| Crystal | Symmetry | System | Theory | Volume per atom [Å^3/atom] |
|---|---|---|---|---|
| SrCsAs | P4/nmm, No. 129 | - | rSCAN | 41.7 |
| Al4GaP2As3 | I-4m2, No. 119 | ε_[110] = +1.5%, uniaxial | PET-OMat-S (machine-learned potential) | 22.6 |